Simulation summary

With DFT-r2SCAN, we obtain for CaLaRu (P4/mmm) (remark: the magnetic order is undecided) a largest atomic moment of 0.03 μB, a magnetisation of 0.02 T and a size of the spin polarisation at Fermi level of 15 %.

Calculations on Ga$_{2}$AgRh$_{2}$ (No. 127) with DFT-r2SCAN yield a resistivity times mean free path along worst axis of 15.6 ×10⁻¹⁶ Ω m².